crystal  space group  functional  remark  onset of direct absorption at 1 per μm [eV]  calculated onset above band gap [eV]  onset of direct absorption at 10 per μm [eV]  direct absorption at 589 nm [per μm]  efficiency of an ideal solar cell 0.5 μm thick by direct absorption [%]
RbPrW2O8  C2/c  r2SCAN shifted to the HSE06 gap  4f levels left out  5.40  0.08  5.54  0.00  0.0
AcAl2CrO6  C2/c  r2SCAN+U shifted to the HSE06 gap  -  4.73  0.11  6.47  0.00  0.0
Na3TlRh2O6  C2/m  r2SCAN shifted to the HSE06 gap  -  3.09  0.39  3.28  0.00  3.0
SrVSbO6  P-31c  r2SCAN shifted to the HSE06 gap  -  3.42  0.18  3.71  0.00  1.6